Calculated properties

Calculations on GaAl2As3 (space group I-4m2, #119) with DFT (LDA) yield a conventional cell volume (12 atoms) of 268.4 Å³ and a volume per atom of 22.37 Å³.

Calculations on TaCo3 (space group P63/mmc) with DFT-PBEsol yield a unit cell volume (8 atoms) of 92.41 Å³.

Calculations on ZnBiI (space group Cmcm) with r²SCAN+D3(BJ) yield a cell volume V of 429.3 Å³ and a number of formula units Z of 4.

Calculations on PbSnTe2 (space group R-3m, #166) with DFT (r2SCAN) yield a conventional cell volume (hexagonal axes) of 403.6 Å³ and a number of formula units Z of 3.

Calculations on cubic tantalum(III) nitride with AM05 yield a cell volume of 83.36 Å³ and a number of formula units Z of 4.

Calculations on Al8N2As4SbP (space group Fmm2) with DFT (r2SCAN) yield a unit cell volume (64 atoms) of 1230 Å³.

With DFT (r2SCAN), we obtain for ZnCdBr4 (space group P222_1, #17) a volume of the unit cell (12 atoms) of 393.0 Å³.

With optB86b-vdW, we obtain for ScTiSe4 (space group P2/m) a unit cell volume (6 atoms) of 136.1 Å³.